{"formula": "Ba5In4Sb6", "sg": "Pmmn", "xc": "r²SCAN+rVV10, averaged at 300 K", "mean hole mass [mₑ]": 0.51}
{"formula": "RbHg(NO3)Cl2", "sg": "P63/mmc", "xc": "r²SCAN+rVV10, averaged at 300 K", "remark": "or more", "mean hole mass [mₑ]": 50.00}